Calculated properties

NaGaAs [No. 12], at 6 gigapascals by r2SCAN (remark: without LO-TO splitting) → highest Γ-point phonon frequency 289 cm^-1